DFT results

formula & space group & functional & remark & result \\
\hline
U$_3$Cu$_4$P$_4$N$_2$ & I4/mmm & r²SCAN & - & unit-cell volume (Z = 2) 388.7 Å³; volume per atom 14.95 Å³ \\
Cs$_{23}$Ti$_{12}$O$_{35}$ & P1 & r²SCAN+U & - & unit cell volume (Z = 1) 1639 Å³ \\
Sc$_3$TaN$_4$ & P6$_3$/mmc & r²SCAN & - & cell volume V (16 atoms) 175.8 Å³ \\
rock-salt calcium sulfide & Fm-3m & PET-OMat-S (machine-learned potential) & - & unit-cell volume (Z = 4) 186.8 Å³ \\
pyrite-type platinum diantimonide & Pa-3 & r²SCAN & - & unit cell volume 275.0 Å³; number of atoms in the cell 12 \\
Ag$_2$SrGeSe$_4$ & I222 & r²SCAN & - & cell volume V 412.2 Å³; number of formula units Z 2 \\
In2S2Se & Imm2 & BEEF-vdW & - & unit cell volume (Z = 2) 293.0 Å³; volume per atom 29.30 Å³ \\
Ga$_2$Al$_3$AsSb$_4$ & Cm & r²SCAN & - & conventional cell volume 557.7 Å³; number of formula units Z 2 \\
ScIr$_3$C & Pm-3m & LDA & - & unit cell volume (5 atoms) 66.78 Å³ \\
Ca2N & R-3m & revPBE & - & cell volume (hexagonal axes, 9 atoms) 223.1 Å³ \\
BaPb$_2$ & P-3m1 & r²SCAN+rVV10 & - & cell volume V 111.4 Å³; number of formula units Z 1 \\
Ba$_2$CaTa$_2$O$_8$ & R-3m & SevenNet-0 (machine-learned potential) & - & volume of the conventional unit cell (hexagonal axes, Z = 3) 677.4 Å³ \\
MgTa$_2$O$_5$ & Cmc2$_1$ & r²SCAN & - & conventional cell volume (64 atoms) 743.7 Å³ \\
Mg$_3$CdZn$_2$Te$_6$ & P3m1 & PBEsol & - & unit cell volume 380.1 Å³; number of atoms in the cell 12 \\
Mg$_2$CdCaS$_4$ & Cm & PBEsol & - & volume of the unit cell 398.4 Å³; number of atoms in the cell 16; volume per atom 24.90 Å³ \\
pyrite-type SiAs2 & Pa-3 & AM05 & - & volume of the unit cell 217.1 Å³; number of atoms in the cell 12 \\
delafossite silver aluminate & R-3m & PBE+D3(BJ) & - & unit cell volume (hexagonal axes) 133.4 Å³; number of formula units Z 3 \\
tetragonal barium peroxide & - & PBE & - & cell volume V (Z = 2) 101.8 Å³ \\
Ca$_4$Ni$_4$Si$_3$ & Cmcm & r²SCAN & - & unit cell volume 817.5 Å³; number of formula units Z 4; volume per atom 18.58 Å³ \\
DyEr3 & P63/mmc & r²SCAN & - & unit cell volume 251.5 Å³; number of atoms in the cell 8 \\
Hf3ZrNi4Ga2Sb2 & C2 & PBEsol & - & conventional cell volume 417.6 Å³; number of formula units Z 2; volume per atom 17.40 Å³ \\
CeSb2 & Cmce & r²SCAN+rVV10 & - & unit cell volume 702.7 Å³; number of atoms in the cell 24 \\
Ru$_2$Co$_5$Ni & I4/mmm & BEEF-vdW & doubtful & conventional cell volume (16 atoms) 191.1 Å³; volume per atom 11.94 Å³ \\
W & Fm-3m & PBEsol & - & cell volume 64.04 Å³; number of atoms in the cell 4 \\
CdAlAsSe & R3m & HSE06 & - & cell volume (hexagonal axes, Z = 3) 305.9 Å³ \\
cubic perovskite BaRuO3 & Pm-3m & PBEsol & - & unit cell volume (5 atoms) 63.55 Å³ \\
CaP$_2$O$_6$ (calcium metaphosphate) & P1 & r²SCAN & - & unit cell volume (Z = 2) 290.3 Å³; volume per atom 16.13 Å³ \\
Ti$_6$TeS & Pm & PET-OMat-S (machine-learned potential) & - & unit-cell volume 405.6 Å³; number of atoms in the cell 24 \\
SnPo & P-3m1 & r²SCAN+rVV10 & - & cell volume (4 atoms) 154.4 Å³ \\
SrSnS$_3$ & R-3 & MACE-MPA-0+D3(BJ) (machine-learned potential) & - & unit-cell volume (hexagonal axes, Z = 6) 762.3 Å³ \\
InBNP & R3m & PBE & - & cell volume (hexagonal axes, 12 atoms) 169.9 Å³; volume per atom 14.15 Å³ \\
Be4SiN4 & Pm & PBE & - & unit cell volume (Z = 2) 137.0 Å³ \\